Within MACE-MPA-0 (machine-learned potential), an orthorhombic LaYO<sub>3</sub>(1 0 0) slab (12.1 Å thick film) is found to have a surface energy of 0.92 J/m2.
Within PET-OMat-S+D3(BJ) (machine-learned potential), CaSn<sub>2</sub>O<sub>5</sub> (space group C2/c) is found to have a volume of 14.2 Å³/atom.
Within r2SCAN, ZrRh<sub>6</sub>Ge<sub>3</sub>P (space group P-6m2) is found to have a unscreened plasma energy of free electrons of 3.05 eV, a lowest plasmon of 21.05 eV, a sunlight absorbed by an opaque piece of 47 %, a daylight through a 10 nm film of 18 %, a width of hyperbolic range of 0.00 eV and a mean interband ε2 from 800 to 2500 nm of 24.
Al on Y's site in Y3AlO6 (space group Cmc21) (site 8b at 0.19 0.39 0.04, in the growth that favours it most) was studied in r²SCAN with HSE06 band edges (remark: further charges may be stable), where its formation energy with Fermi level at valence band top (charge +1) equals 0.68 eV, its formation energy with Fermi level at valence band top (charge 0) equals 1.61 eV, its formation energy with Fermi level at valence band top (charge -1) equals 7.15 eV and its formation energy with Fermi level at valence band top (charge -2) equals 12.50 eV.
Sr<sub>2</sub>IrSnN (space group P4/mmm) was studied in r2SCAN, where its electrons per atom (filled shells, Ir 5d) equals 7.6, its band centre from the Fermi level (filled shells, Ir 5d) equals -2.67 eV, its electrons per atom (filled shells, Sn 5s) equals 1.7, its band centre from the Fermi level (filled shells, Sn 5s) equals -6.99 eV, its electrons per atom (filled shells, Sn 5p) equals 3.6 and its band centre from the Fermi level (filled shells, Sn 5p) equals -1.43 eV.
LaPtAs (space group P6<sub>3</sub>/mmc) was studied in r2SCAN, where its reflectance (450 nm) equals 37 %, its reflectance (550 nm) equals 42 %, its reflectance (633 nm) equals 39 % and its reflectance (650 nm) equals 39 %.
Within r²SCAN + spin-orbit coupling, C<sub>14</sub>H<sub>10</sub>Br<sub>2</sub>Cu<sub>2</sub>N<sub>4</sub> (space group P2<sub>1</sub>/c) is found to have a r2SCAN gap with the coupling of 0.86 eV.
Within PBEsol, MgZnO<sub>2</sub> (space group P-4m2) (at 4.5 GPa) is found to have a lowest optical phonon at the zone centre (negative if imaginary) of 178.4 cm⁻¹, a mean lattice thermal conductivity at 300 K of 42.39 W/(m K), a lattice thermal conductivity across the c axis at 300 K of 46.33 W/(m K), a lattice thermal conductivity along the c axis at 300 K of 34.52 W/(m K) and a mean lattice thermal conductivity at 300 K with a single isotope of each element of 46.55 W/(m K).